When Tb2PbO [P4/nmm] is calculated with vdW-DF-cx (remark: 4f moments left out), the magnetic moment per atom is 0.0 μ_B/atom.
When Sc3As5O12 [No. 217] is calculated with DFT (r2SCAN), the magnetic moment per atom is 0.0 μ_B/atom.